Simulation summary

According to r2SCAN+rVV10, Au(111) on NbN(001) (rock salt structure) has an interfacial work of separation of 1.96 J/m^2, a W_ad (capped at 2γ_metal) of 1.96 J/m^2 and an equilibrium interface separation d_eq of 2.59 Å.